With HSE06+D3(BJ), we obtain for WMo2S2Se4 (Cm) a computed band gap of 1.48 eV.